First-principles data

## Zr2B [R-3m]
r2SCAN meta-GGA results
heat of formation: -0.50 eV/atom

## GdVWO₆ [P312]
r2SCAN meta-GGA results
theoretical density: 7.17 g/cm³
ΔE vs. competing phases: 34 meV/atom
cohesive energy of the solid: 6.60 eV/atom

## YPt₃ [P6₃/mmc]
r2SCAN meta-GGA results
theoretical density: 16.19 g/cm³
ΔE vs. competing phases: 22 meV/atom
cohesive energy of the solid: 6.33 eV/atom
density of states at the Fermi level: 0.83 per eV per atom

## Lu3CuSiS7 [P63]
r2SCAN meta-GGA results
ion-clamped dielectric constant: 6.96
minimum optical phonon frequency at q = 0: 40 cm^-1
highest Γ-point phonon frequency including LO–TO splitting: 559 cm^-1
mean infrared-active phonon frequency: 139 cm^-1